Simulation summary

Calculations on Cu2 Mo1 O6 Pb1 (Pbca) (temperature: 300) with r2SCAN+U yield a share of the heat-carrying phonons' scattering that is by four-phonon collisions at 300 K by the Boltzmann equation in r2SCAN+U of 15.4 % and a free path beyond which half of the heat is carried at 300 K by the Boltzmann equation in r2SCAN+U of 5.9 nm.